formula & space group & method & remark & TASK-calculated energy separation between the lowest direct gap and the fundamental gap [eV] \\
\hline
ErAlO3 & Pnma & TASK & 4f levels left out & 0.07 \\
stibioclaudetite (SbAsO3) & P21/c & TASK & - & 0.08 \\
triclinic BaGa$_{2}$S$_{6}$Si & No. 1 & TASK & - & 0.12 \\
wurtzite lithium chloride & - & TASK & - & 0.00 \\